Ga4IrPtSr2 (space group Amm2, orthorhombic), biaxial ε∥ = -1.5%, (001) plane by MS-PBEl -> near-Fermi-level density of states (DOS, window half-width ≈ 0.2 eV) 0.447 states/eV per atom
Cd7Se3Te4 (space group R3m, rhombohedral), As substituting for Te (site 1 of 4), substituted fraction x = 1/12 by MS1 (remark: doubtful: it includes the strain energy of another functional's geometry) -> substitution energy E_sub 1.47 eV
Al3GaLa (space group I4mm, tetragonal) by DFT-r2SCAN -> occupation n_5d per La atom 2.2, occupied La 5d band centre relative to EF -2.46 eV, occupation n_4f per La atom 0.2, occupied La 4f band centre relative to EF -1.35 eV, occupation n_4s per Ga atom 1.0, occupied Ga 4s band centre relative to EF -7.16 eV
GeO (space group Imm2), at 2 GPa by optPBE-vdW -> average volume per atom 17.9 Å³/atom
IrPTe (space group P213, cubic) by PET-OMAD-S (machine-learned potential) -> average volume per atom 18.3 Å³/atom
alpha-NbPt3(0 1 0) slab, terminated by half a layer of Pt over NbPt by DFT-r2SCAN -> direction-averaged surface stress (tensile positive) 2.1 N/m
Pd3P2S8 (space group P-3m1), on the r2SCAN+rVV10 structure by G0W0@PBE -> theoretical min. direct gap 2.56 eV
BaPdPtSn2 (space group I-4m2, tetragonal) by DFT-r2SCAN -> unscreened free-carrier plasma energy ħω_p 4.67 eV, lowest bare plasma energy over all polarisations 4.21 eV, energy of the lowest plasmon mode 11.11 eV, −ε′/ε″ (633 nm) 0.41, solar absorptance αs (opaque) 44 %, visible light transmission (VLT) through a 10 nm film 47 %
Pd4Pt4W (space group I4/mmm, tetragonal) by DFT-r2SCAN -> occupation n_5d per W atom 4.6, occupied W 5d band centre relative to EF -3.99 eV, occupation n_4d per Pd atom 9.2, occupied Pd 4d band centre relative to EF -2.98 eV, occupation n_5d per Pt atom 8.9, occupied Pt 5d band centre relative to EF -3.57 eV
MgZnSe2 (space group Pmn21) by DFT-PBEsol -> lowest ω_opt(Γ) (< 0 if imaginary) 55.67 cm^-1, ⟨ε∞⟩ 7.063, orientationally averaged refractive index in the long-wavelength limit 2.658
FNaNiO4S (space group C2/c, monoclinic) by r2SCAN+U -> shear modulus μ 35.4 GPa, tensile modulus 91.9 GPa, Poisson coefficient 0.30, crystal density 3.60 g/cm³, bulk modulus B 73.1 GPa, universal anisotropy 0.96
InMgPd2 (space group P4/mmm, tetragonal) by DFT-r2SCAN -> worst-axis resistivity scaling figure of merit ρ0 × λ 9.48 ×10⁻¹⁶ Ω m²
Ca3PbSn2Te6 (space group C2/m, monoclinic) by DFT-r2SCAN -> average volume per atom 33.0 Å³/atom
Cu2MgSnTe4 (space group I-42m, tetragonal) by WC -> arithmetic mean of the Voigt and Reuss shear moduli 17.74 GPa, VRH Young's modulus 47.84 GPa, C11 66.48 GPa, C12 44.71 GPa, C13 45.13 GPa, C33 69.88 GPa
Cl6Cs3Sn (space group P21/c, monoclinic) by r2SCAN+rVV10 -> Sn-site Vzz 1.20 ×10²¹ V/m², Sn quadrupolar asymmetry parameter ηQ 0.15
CsHoS2 (space group P63/mmc, hexagonal) by r2SCAN+rVV10 shifted to the HSE06 gap (remark: 4f levels left out) -> optical absorption edge at 1 μm⁻¹ (direct transitions only) 3.78 eV, theoretical blueshift of the absorption onset from the bandgap 0.71 eV, optical absorption edge at 10 μm⁻¹ (direct transitions only) 3.93 eV, direct-transition absorption coefficient α(589 nm) 0.00 per μm, ideal solar cell efficiency for a 0.5 μm thick absorber with direct absorption only 0.2 %